DFT results

hybrid DFT (HSE06) predicts that K2Mn2O3 (P21/c) has a maximum absolute local magnetic moment on Mn (atomic-sphere integration) of 3.93 Bohr magnetons. hybrid DFT (HSE06) predicts that NaVS₂F₂ (P2₁/m, no. 11) has a maximum absolute local magnetic moment on V (atomic-sphere integration) of 1.02 Bohr magnetons. hybrid DFT (HSE06) gives Fr₂ZnF₅ (P4/mmm, no. 123) a maximum absolute local magnetic moment on Zn (atomic-sphere integration) of 0.31 Bohr magnetons and a maximum absolute local magnetic moment on F (atomic-sphere integration) of 0.18 Bohr magnetons. hybrid DFT (HSE06) predicts that RbKBiF6 (P-31c) has a maximum absolute local magnetic moment on Bi (atomic-sphere integration) of 0.15 Bohr magnetons and a maximum absolute local magnetic moment on F (atomic-sphere integration) of 0.12 Bohr magnetons. hybrid DFT (HSE06) predicts that AgSnTeO₆ (C2/c, no. 15) has a maximum absolute local magnetic moment on Ag (atomic-sphere integration) of 0.55 Bohr magnetons. hybrid DFT (HSE06) gives pyrochlore In₂Ir₂O₇ a maximum absolute local magnetic moment on Ir (atomic-sphere integration) of 0.52 Bohr magnetons. hybrid DFT (HSE06) gives Ti3S4 (Cmmm) a maximum absolute local magnetic moment on Ti (atomic-sphere integration) of 0.91 Bohr magnetons. hybrid DFT (HSE06) predicts that Fr₂KRuF₆ (Fm3̄m, no. 225) has a maximum absolute local magnetic moment on Ru (atomic-sphere integration) of 0.66 Bohr magnetons. hybrid DFT (HSE06) predicts that Pb₂ZnNiO₆ (R3, no. 146) has a maximum absolute local magnetic moment on Ni (atomic-sphere integration) of 1.71 Bohr magnetons. hybrid DFT (HSE06) gives ScCoAsH (P4/nmm, no. 129) a maximum absolute local magnetic moment on Co (atomic-sphere integration) of 1.11 Bohr magnetons. hybrid DFT (HSE06) predicts that BaLaBiFeO₆ (Cm, no. 8) has a maximum absolute local magnetic moment on Fe (atomic-sphere integration) of 3.93 Bohr magnetons. hybrid DFT (HSE06) predicts that CaCoTe₂O₈ (Cmmm, no. 65) has a maximum absolute local magnetic moment on Co (atomic-sphere integration) of 2.65 Bohr magnetons. hybrid DFT (HSE06) gives AgCoPaO₄ (Imma, no. 74) a maximum absolute local magnetic moment on Co (atomic-sphere integration) of 2.62 Bohr magnetons. hybrid DFT (HSE06) gives Ac₂ScVO₆ (P2₁/c, no. 14) a maximum absolute local magnetic moment on V (atomic-sphere integration) of 1.51 Bohr magnetons. hybrid DFT (HSE06) predicts that Rb₂InCrBr₆ (Fm3̄m, no. 225) has a maximum absolute local magnetic moment on Cr (atomic-sphere integration) of 3.25 Bohr magnetons. hybrid DFT (HSE06) gives UZr₄N₅ (I4/m, no. 87) a maximum absolute local magnetic moment on U (atomic-sphere integration) of 1.16 Bohr magnetons. hybrid DFT (HSE06) predicts that K3Co2Cl8 (P-1) has a maximum absolute local magnetic moment on Co (atomic-sphere integration) of 2.77 Bohr magnetons and a maximum absolute local magnetic moment on Cl (atomic-sphere integration) of 0.11 Bohr magnetons. hybrid DFT (HSE06) predicts that IrOCl₃ (P4₂/mnm, no. 136) has a maximum absolute local magnetic moment on Ir (atomic-sphere integration) of 0.58 Bohr magnetons. hybrid DFT (HSE06) predicts that Na2FeTcF8 (Cmmm) has a maximum absolute local magnetic moment on Fe (atomic-sphere integration) of 3.34 Bohr magnetons and a maximum absolute local magnetic moment on Tc (atomic-sphere integration) of 1.76 Bohr magnetons. hybrid DFT (HSE06) predicts that ZnVAs₂O₇ (P2₁/c, no. 14) has a maximum absolute local magnetic moment on V (atomic-sphere integration) of 0.72 Bohr magnetons. hybrid DFT (HSE06) predicts that TaSe4Cl6 (P-1) has a maximum absolute local magnetic moment on Se (atomic-sphere integration) of 0.14 Bohr magnetons. hybrid DFT (HSE06) predicts that AgCoCl₃ (C2/c, no. 15) has a maximum absolute local magnetic moment on Co (atomic-sphere integration) of 2.58 Bohr magnetons. hybrid DFT (HSE06) gives Cd2NiTeO6 (P21/c) a maximum absolute local magnetic moment on Ni (atomic-sphere integration) of 1.73 Bohr magnetons. hybrid DFT (HSE06) predicts that Ba₂FeUO₆ (Fm3̄m, no. 225) has a maximum absolute local magnetic moment on Fe (atomic-sphere integration) of 4.06 Bohr magnetons and a maximum absolute local magnetic moment on U (atomic-sphere integration) of 0.96 Bohr magnetons. hybrid DFT (HSE06) predicts that Ce₃BiO₄Cl₄ (Pmm2, no. 25) has a maximum absolute local magnetic moment on Ce (atomic-sphere integration) of 0.94 Bohr magnetons. hybrid DFT (HSE06) predicts that lithium nickelate (LiNiO₂) (P2₁/c, no. 14) has a maximum absolute local magnetic moment on Ni (atomic-sphere integration) of 0.90 Bohr magnetons and a maximum absolute local magnetic moment on O (atomic-sphere integration) of 0.12 Bohr magnetons. hybrid DFT (HSE06) predicts that Hg1201 (Ba₂CuHgO₄) (P4/mmm, no. 123) has a maximum absolute local magnetic moment on Cu (atomic-sphere integration) of 0.66 Bohr magnetons. hybrid DFT (HSE06) gives KHg₂PdF₈ (P1̄, no. 2) a maximum absolute local magnetic moment on Pd (atomic-sphere integration) of 0.64 Bohr magnetons. hybrid DFT (HSE06) predicts that ZnFeAlO4 (Imma) has a maximum absolute local magnetic moment on Fe (atomic-sphere integration) of 4.04 Bohr magnetons and a maximum absolute local magnetic moment on O (atomic-sphere integration) of 0.19 Bohr magnetons. hybrid DFT (HSE06) gives CuSe₂Br₆ (P1̄, no. 2) a maximum absolute local magnetic moment on Cu (atomic-sphere integration) of 0.44 Bohr magnetons. hybrid DFT (HSE06) predicts that Ba2LaUO6 (I4/m) has a maximum absolute local magnetic moment on U (atomic-sphere integration) of 0.88 Bohr magnetons. hybrid DFT (HSE06) predicts that Rb₂UBrCl₆ (P1, no. 1) has a maximum absolute local magnetic moment on U (atomic-sphere integration) of 1.06 Bohr magnetons.